Values from experiment

Experiment gives Li2ZrN2 (P-3m1, Z = 1) a cell volume V of 50.93 Å³.
Experiment gives SiP2O7 (cubic high-temperature form, Pa-3, Z = 4, X-ray powder diffraction) a cell volume V of 415.2 Å³.